Computed values

r2SCAN + spin-orbit coupling gives holes in SrGe2O5 (space group C2/c) a Seebeck coefficient at 300 K (doping 1e+18 per cm³) of 718 μV/K, a Seebeck coefficient at 300 K (doping 1e+19 per cm³) of 520 μV/K, a Seebeck coefficient at 300 K (doping 1e+20 per cm³) of 324 μV/K and a Seebeck coefficient at 300 K (doping 1e+21 per cm³) of 139 μV/K. r2SCAN + spin-orbit coupling gives electrons in Na2Ga2GeS6 (space group Fdd2) a Seebeck coefficient at 300 K (doping 1e+18 per cm³) of -538 μV/K, a Seebeck coefficient at 300 K (doping 1e+19 per cm³) of -346 μV/K and a Seebeck coefficient at 300 K (doping 1e+20 per cm³) of -181 μV/K. HSE06 + spin-orbit coupling predicts that electrons in Mg2OsH6 (space group Fm-3m) has a Seebeck coefficient at 300 K (doping 1e+18 per cm³) of -618 μV/K, a Seebeck coefficient at 300 K (doping 1e+19 per cm³) of -420 μV/K, a Seebeck coefficient at 300 K (doping 1e+20 per cm³) of -227 μV/K and a Seebeck coefficient at 300 K (doping 1e+21 per cm³) of -69 μV/K. r2SCAN + spin-orbit coupling gives electrons in LiGaSi2O6 (space group C2/c) a Seebeck coefficient at 300 K (doping 1e+18 per cm³) of -393 μV/K, a Seebeck coefficient at 300 K (doping 1e+19 per cm³) of -203 μV/K and a Seebeck coefficient at 300 K (doping 1e+20 per cm³) of -63 μV/K. HSE06 + spin-orbit coupling predicts that electrons in Sr4PdTi3O12 (space group P-1) has a Seebeck coefficient at 300 K (doping 1e+18 per cm³) of -475 μV/K, a Seebeck coefficient at 300 K (doping 1e+19 per cm³) of -277 μV/K, a Seebeck coefficient at 300 K (doping 1e+20 per cm³) of -88 μV/K and a Seebeck coefficient at 300 K (doping 1e+21 per cm³) of -38 μV/K. HSE06 + spin-orbit coupling predicts that holes in CuPt-type In0.5Ga0.5As has a Seebeck coefficient at 300 K (doping 1e+18 per cm³) of 347 μV/K, a Seebeck coefficient at 300 K (doping 1e+19 per cm³) of 187 μV/K, a Seebeck coefficient at 300 K (doping 1e+20 per cm³) of 93 μV/K and a Seebeck coefficient at 300 K (doping 1e+21 per cm³) of 36 μV/K. r2SCAN + spin-orbit coupling predicts that holes in AuGe2S2 (space group C2/m) (remark: The undoped crystal's own electrons and holes change the coefficient by 10 μV/K or more up to 10²¹ per cm³ at 300 K, up to 10²¹ at 600 K and up to 10²¹ at 900 K, and the second set's often at heavier doping and lower temperature too. Those values hang on the overlap, and on giving electrons and holes the same relaxation time. r2SCAN can close a real gap. HSE06 gives these bands no gap) has a Seebeck coefficient at 300 K (doping 1e+18 per cm³) of 20 μV/K, a Seebeck coefficient at 300 K (doping 1e+19 per cm³) of 20 μV/K, a Seebeck coefficient at 300 K (doping 1e+20 per cm³) of 20 μV/K and a Seebeck coefficient at 300 K (doping 1e+21 per cm³) of 12 μV/K. HSE06 + spin-orbit coupling gives holes in NaI·2H2O (space group P-1) a Seebeck coefficient at 300 K (doping 1e+18 per cm³) of 733 μV/K, a Seebeck coefficient at 300 K (doping 1e+19 per cm³) of 534 μV/K, a Seebeck coefficient at 300 K (doping 1e+20 per cm³) of 337 μV/K and a Seebeck coefficient at 300 K (doping 1e+21 per cm³) of 146 μV/K.